DFT results

## BaNaAuF6 [C2]
PBEsol results
volume: 17.3 Å³ per atom